triclinic Pb2V2O5(SeO3)2 (P-1, No. 2) was studied in revTPSS, where its unit cell volume equals 480.4 Å³ and its number of formula units Z equals 2.

rhombohedral Ti3Nb2V2N7 (R3m, No. 160) was studied in PET-MAD-S 1.6 (machine-learned potential), where its volume of the conventional unit cell (hexagonal axes) equals 404.1 Å³ and its number of formula units Z equals 3.

Within r2SCAN meta-GGA, orthorhombic SnGe (Imm2, No. 44) is found to have a cell volume V of 460.9 Å³, a number of formula units Z of 8 and a volume per atom of 28.80 Å³.

monoclinic LiVO3 (C2/m, No. 12) was studied in r2SCAN+rVV10, where its cell volume (20 atoms) equals 263.2 Å³ and its volume per atom equals 13.16 Å³.

orthorhombic PtCu3Au2 (Cmmm, No. 65) was studied in r2SCAN meta-GGA, where its volume of the conventional unit cell (Z = 4) equals 338.9 Å³.

Within GGA-PBEsol, CsSrI3 (Cmcm) is found to have a volume of the unit cell (20 atoms) of 916.9 Å³.

Within HSE06 hybrid DFT, Cd2PbS2Te (I-4m2) is found to have a volume of the unit cell of 384.5 Å³ and a number of formula units Z of 2.

fcc Pt was studied in MS2, where its cell volume equals 59.54 Å³ and its number of atoms in the cell equals 4.

Within GGA-PBEsol, monoclinic InAlS2 (C2/c, No. 15) is found to have a volume of the unit cell of 371.7 Å³, a number of formula units Z of 4 and a volume per atom of 23.23 Å³.

Within r2SCAN meta-GGA, triclinic SrCu2SbF8 (P-1, No. 2) is found to have a unit cell volume of 167.6 Å³, a number of atoms in the cell of 12 and a volume per atom of 13.97 Å³.

cubic BaCa3O4 (Pm-3m, No. 221) was studied in r2SCAN meta-GGA, where its unit-cell volume equals 128.6 Å³ and its number of formula units Z equals 1.

Within OFR2, rhombohedral ordered Zr0.5Ti0.5Sb (R-3m, No. 166) is found to have a unit cell volume (hexagonal axes, 12 atoms) of 274.3 Å³.